Calculated properties

rev-vdW-DF2 run on SiSe (space group No. 36) finished: volume of the unit cell = 194.3 Å³, number of formula units Z = 4
DFT-r2SCAN run on Sr2NiPt3Sn4 (space group No. 115) finished: volume of the unit cell = 226.9 Å³, number of atoms in the cell = 10